DFT results

When RhCuAl2 (Fm-3m) is calculated with DFT-PBE, the unit cell volume is 217.4 Å³, the number of atoms in the cell is 16 and the volume per atom is 13.59 Å³.

We ran r2SCAN+U+rVV10 on Cu3MgFe2O8 (R-3m) and found that its unit cell volume (hexagonal axes, Z = 3) is 423.4 Å³.

We ran GFN1-xTB (tight binding) on Sn4SiGe3 (Pm) and found that its unit cell volume (8 atoms) is 224.3 Å³.

When WPd5Pt3 (Imm2) is calculated with DFT-PBEsol, the unit cell volume is 264.7 Å³ and the number of formula units Z is 2.

When NaAu2CdGe2 (Imm2) is calculated with DFT-PBEsol, the unit cell volume (Z = 2) is 236.1 Å³.

We ran DFT-HSE06 on TiRhPtAu (Pmmm) and found that its unit cell volume is 60.14 Å³ and its number of atoms in the cell is 4.

We ran PBE+U on BaCoGaF7 (C2) and found that its unit cell volume is 548.0 Å³, its number of formula units Z is 4 and its volume per atom is 13.70 Å³.

We ran DFT-r2SCAN on GdNi3IrB (P6/mmm) and found that its unit cell volume is 156.0 Å³ and its number of atoms in the cell is 12.

When Ta4TeS7 (R3m) is calculated with rev-vdW-DF2, the unit cell volume (hexagonal axes) is 739.5 Å³ and the number of formula units Z is 3.

We ran DFT-r2SCAN on CaRh3Si2 (P6/mmm) and found that its unit cell volume is 96.60 Å³ and its number of atoms in the cell is 6.

When VZrTiN3 (P3m1) is calculated with PET-OMat-S (machine-learned potential), the unit cell volume (6 atoms) is 61.13 Å³ and the volume per atom is 10.19 Å³.

When inverse perovskite Ca3TlN is calculated with DFT-r2SCAN, the unit cell volume is 118.8 Å³, the number of atoms in the cell is 5 and the volume per atom is 23.75 Å³.

When MgZnAl4O8 (F-43m) is calculated with DFT-PBEsol, the unit cell volume is 535.5 Å³ and the number of formula units Z is 4.

When SiSn (Imm2) is calculated with DFT-PBEsol, the unit cell volume is 537.1 Å³ and the number of formula units Z is 10.

When BaSr2Te4 (Immm) is calculated with r2SCAN+rVV10, the unit cell volume (Z = 2) is 550.2 Å³.

When Fe5Co3B4 (Cm) is calculated with MACE-MPA-0 (machine-learned potential), the unit cell volume is 212.7 Å³ and the number of formula units Z is 2.

We ran PET-OMAD-S (machine-learned potential) on ordered Rb0.5K1.5Se (P-4m2) and found that its unit cell volume (6 atoms) is 228.4 Å³ and its volume per atom is 38.06 Å³.

We ran DFT-PBEsol on W2CoNi4Cu (P4/mmm) and found that its unit cell volume (8 atoms) is 93.75 Å³.

We ran DFT-r2SCAN on W3Rh (Pm-3m) and found that its unit cell volume (Z = 1) is 61.48 Å³.

We ran DFT (LDA) on C19H14F6N2 (P-1) (remark: doubtful: the cell isn't fully relaxed) and found that its unit cell volume (82 atoms) is 766.7 Å³ and its volume per atom is 9.350 Å³.

When ordered Na2Al0.5Ga0.5F5 (C2/m) is calculated with DFT-r2SCAN, the unit cell volume is 397.6 Å³ and the number of atoms in the cell is 32.

When SbGaP2 (Pmmn) is calculated with PET-OMat-S (machine-learned potential), the unit cell volume is 157.9 Å³, the number of atoms in the cell is 8 and the volume per atom is 19.74 Å³.

We ran DFT (LDA) on InAuSb2 (P-4m2) and found that its unit cell volume is 243.1 Å³ and its number of atoms in the cell is 8.

When SnSiO4 (Pmma) is calculated with SevenNet-0 (machine-learned potential), the unit cell volume is 271.9 Å³ and the number of atoms in the cell is 12.

We ran GFN1-xTB (tight binding) on SiGe (Pmma) and found that its unit cell volume is 92.40 Å³, its number of formula units Z is 2 and its volume per atom is 23.10 Å³.

We ran DFT-r2SCAN on Mg9Tc(CN2)10 (P-3m1) and found that its unit cell volume (40 atoms) is 431.6 Å³.

We ran optB88-vdW on LiPd2Pb (Fm-3m) and found that its unit cell volume is 283.8 Å³ and its number of atoms in the cell is 16.

When WFeSi (Pnma) is calculated with DFT-r2SCAN, the unit cell volume is 149.4 Å³ and the number of atoms in the cell is 12.

We ran DFT-r2SCAN on SrMgAu4Zn2 (R-3m) and found that its unit cell volume (hexagonal axes, 24 atoms) is 478.1 Å³.

We ran DFT-r2SCAN on Na2TiO3 (C2/c) and found that its unit cell volume is 255.4 Å³ and its number of formula units Z is 4.

When ordered Sr0.5Ca0.5InSn4 (C2/m) is calculated with DFT-PBEsol, the unit cell volume (24 atoms) is 662.4 Å³.

We ran HISS+SOC on MgHg2ZnSe4 (R3m) and found that its unit cell volume (hexagonal axes) is 634.2 Å³ and its number of formula units Z is 3.